Computed values

C12H10MnN2O6 (C2/c) by HSE06 => calculated least direct gap 2.87 eV